Computed values

r2SCAN meta-GGA predicts that Ca2BeP2 [Cmc21] has a calculated minimum direct energy gap of 1.19 eV. GW (G0W0@r2SCAN) predicts that ullmannite-type IrSbSe [P213] has a calculated minimum direct energy gap of 1.98 eV, a renormalisation factor Z at the valence-band maximum of 0.78, a Z factor at the conduction band edge of 0.80, a calculated E_gap with SO coupling of 1.67 eV and a calculated minimum direct band gap with spin-orbit coupling of 1.89 eV. r2SCAN meta-GGA gives Ba2 Mo1 S4 [Pnma, No. 62] a calculated minimum direct energy gap of 0.43 eV. HSE06 hybrid DFT gives LaVO4 [P21/c] (on the r2SCAN structure) a calculated minimum direct energy gap of 5.25 eV. HSE06 hybrid DFT gives Ba3 F9 Fe1 [Pnma, No. 62] a calculated minimum direct energy gap of 5.44 eV. HSE06 hybrid DFT predicts that NaGdO2 [R-3m] has a calculated minimum direct energy gap of 5.71 eV and a calculated E_gap with SO coupling of 5.57 eV. HSE06 hybrid DFT predicts that Ca2 Pb1 Sn1 Te4 [R-3m, No. 166] has a calculated minimum direct energy gap of 1.74 eV. r2SCAN+U gives Co1 Cu2 O6 Se1 [P-1, No. 2] a calculated minimum direct energy gap of 0.57 eV. HSE06 hybrid DFT predicts that Fe1 S6 Sc2 Ta1 [P-31m, No. 162] has a calculated minimum direct energy gap of 0.59 eV and a theoretical density of 4.24 g/cm3. HSE06 hybrid DFT predicts that Ag1 Bi2 Cs3 K2 [R-3m, No. 166] has a calculated minimum direct energy gap of 1.48 eV, a calculated E_gap with SO coupling of 0.64 eV and a calculated minimum direct band gap with spin-orbit coupling of 1.05 eV. r2SCAN meta-GGA predicts that KTP-type KSnO(AsO4) has a calculated minimum direct energy gap of 3.16 eV and a calculated E_gap with SO coupling of 3.16 eV. HSE06 hybrid DFT predicts that Cs3 Nb1 Po4 [I-43m, No. 217] has a calculated minimum direct energy gap of 1.68 eV, a calculated E_gap with SO coupling of 1.18 eV and a calculated minimum direct band gap with spin-orbit coupling of 1.18 eV.